Simulation summary

| crystal | symmetry | case | expt. | method | remark | result |
|---|---|---|---|---|---|---|
| Ga2SSe2 | Imm2, #44 | - | - | r2SCAN | - | lowest optical phonon at the zone centre (negative if imaginary) 82.74 cm⁻¹; mean linear thermal expansion coefficient at 300 K 9.524 10⁻⁶/K; mean Grüneisen parameter at 300 K 0.597; heat capacity at constant pressure at 300 K 115.90 J/(mol K); entropy at 298.15 K 167.90 J/(mol K) |
| Ni4NbMg | F-43m, #216 | - | - | r2SCAN | - | energy above hull 51 meV/atom; cohesive energy 4.64 eV/atom; states at Fermi level 0.81 per eV per atom; unenhanced Sommerfeld coefficient 11.46 mJ/(mol K²); density 7.75 g/cm³ |
| Ba2PtAgN | P4/mmm | - | - | r2SCAN+rVV10 | - | energy above hull 71 meV/atom; cohesive energy 4.28 eV/atom; states at Fermi level 0.36 per eV per atom; unenhanced Sommerfeld coefficient 4.20 mJ/(mol K²); density 7.76 g/cm³; formation energy with spin-orbit coupling -0.568 eV/atom |
| Na3GdB2O6 | P21/c, #14 | - | - | r2SCAN | - | vibrational entropy (50 K) 17 J/(mol K); vibrational entropy (100 K) 67 J/(mol K); vibrational entropy (200 K) 166 J/(mol K); vibrational entropy (298 K) 244 J/(mol K); vibrational entropy (600 K) 410 J/(mol K); vibrational entropy (1000 K) 551 J/(mol K) |
| VScB4 | P6/mmm, #191 | - | - | PET-OMAD-S (machine-learned potential) | - | entropy at 298.15 K 64.20 J/(mol K) |
| Mn2TaHf | P4/mmm, #123 | (110) facet, 4.3 Å film | - | PBEsol+DMFT | - | electronic heat capacity coefficient γ 46.80 mJ/(mol K²) |
| amorphous Nb-Ti-O (cation ratio Nb:Ti = 51:49) | - | - | - | r2SCAN+rVV10 | a learned potential made the glass | vibrational entropy at 300 K 2.20 k_B per atom; zero-point energy 73.0 meV/atom |
| Zn4AgPdLa2 | Amm2, #38 | - | - | r2SCAN | - | energy above hull 22 meV/atom; cohesive energy 3.05 eV/atom; states at Fermi level 0.47 per eV per atom; unenhanced Sommerfeld coefficient 8.80 mJ/(mol K²); density 7.73 g/cm³ |
| HfZr5C5 | C2/m | - | - | r2SCAN | - | energy above hull 51 meV/atom; cohesive energy 7.56 eV/atom; states at Fermi level 0.32 per eV per atom; unenhanced Sommerfeld coefficient 8.4 mJ/(mol K²); density 7.41 g/cm³; formation energy with spin-orbit coupling -0.936 eV/atom |
| Sc5As4Se | I4/m, #87 | - | - | r2SCAN+rVV10, harmonic, at constant volume | - | harmonic heat capacity at 298 K by r2SCAN 232 J/(mol K) |
| Ag2ZnSn | P4/mmm | - | - | r2SCAN | - | energy above hull 122 meV/atom; cohesive energy 2.52 eV/atom; states at Fermi level 0.32 per eV per atom; unenhanced Sommerfeld coefficient 2.96 mJ/(mol K²); density 8.79 g/cm³; formation energy with spin-orbit coupling 0.096 eV/atom |
| AmScCsSe5 | Cmcm, #63 | - | - | r2SCAN+rVV10 | - | energy above hull 44 meV/atom; cohesive energy 4.15 eV/atom; states at Fermi level 0.33 per eV per atom; unenhanced Sommerfeld coefficient 6.24 mJ/(mol K²); density 5.91 g/cm³; formation energy with spin-orbit coupling -1.524 eV/atom |
| VCrIr6 | P-6m2 | - | - | r2SCAN | - | energy above hull 25 meV/atom; cohesive energy 6.74 eV/atom; states at Fermi level 0.57 per eV per atom; unenhanced Sommerfeld coefficient 10.80 mJ/(mol K²); density 18.99 g/cm³; formation energy with spin-orbit coupling -0.375 eV/atom |
| Np3PaRb4S8 | R-3m, #166 | - | - | r2SCAN+rVV10 | - | energy above hull 13 meV/atom; cohesive energy 4.97 eV/atom; states at Fermi level 0.29 per eV per atom; unenhanced Sommerfeld coefficient 10.9 mJ/(mol K²); density 5.69 g/cm³; formation energy with spin-orbit coupling -1.808 eV/atom |
| Rh3CrMg2 | Cmmm, #65 | - | - | r2SCAN | - | energy above hull 0.0 meV/atom; cohesive energy 4.26 eV/atom; states at Fermi level 0.36 per eV per atom; unenhanced Sommerfeld coefficient 5.10 mJ/(mol K²); density 7.94 g/cm³ |
| PdCa2Sr | Cmcm, #63 | - | - | r2SCAN | - | energy above hull 21 meV/atom; cohesive energy 2.91 eV/atom; states at Fermi level 0.50 per eV per atom; unenhanced Sommerfeld coefficient 4.72 mJ/(mol K²); density 3.35 g/cm³ |
| MgCuP2O7 | P-1, #2 | - | - | r2SCAN | - | vibrational entropy (50 K) 9 J/(mol K); vibrational entropy (100 K) 37 J/(mol K); vibrational entropy (200 K) 107 J/(mol K); vibrational entropy (298 K) 169 J/(mol K); vibrational entropy (600 K) 315 J/(mol K); vibrational entropy (1000 K) 442 J/(mol K) |
| Ni2LaPC | Cmcm, #63 | on the lattice of LaNi2PN | - | PBEsol+DMFT | - | electronic heat capacity coefficient γ 10.000 mJ/(mol K²) |
| Au2Ti | P6/mmm, #191 | - | - | PBEsol+DMFT | - | electronic heat capacity coefficient γ 5.529 mJ/(mol K²) |
| InAlAs2 | P-4m2 | - | - | r2SCAN, harmonic | - | ratio of the lowest phonon gap's upper edge to its lower (1 if there is no gap) by r2SCAN 1.2; zero-point energy by r2SCAN 35.3 meV per atom; vibrational entropy at 298 K by r2SCAN 132.0 J/(mol K) |
| RhRuHfSc | F-43m, #216 | - | - | r2SCAN | - | energy above hull 43 meV/atom; cohesive energy 6.46 eV/atom; states at Fermi level 0.26 per eV per atom; unenhanced Sommerfeld coefficient 2.48 mJ/(mol K²); density 10.64 g/cm³; formation energy with spin-orbit coupling -0.929 eV/atom |
| α-Be17Ti2 | - | - | density 2.46 g/cm³ (rhombohedral, X-ray density) | r2SCAN | - | energy above hull 0.0 meV/atom; cohesive energy 4.10 eV/atom; states at Fermi level 0.19 per eV per atom; unenhanced Sommerfeld coefficient 8.6 mJ/(mol K²); density 2.48 g/cm³ |
| SnHfMoS6 | P3m1 | - | - | PBEsol+DMFT | - | electronic heat capacity coefficient γ 8.694 mJ/(mol K²) |
| CaSr2SiO | P4/mmm, #123 | - | - | r2SCAN | - | energy above hull 60 meV/atom; cohesive energy 4.14 eV/atom; states at Fermi level 0.009 per eV per atom; unenhanced Sommerfeld coefficient 0.10 mJ/(mol K²); density 3.60 g/cm³ |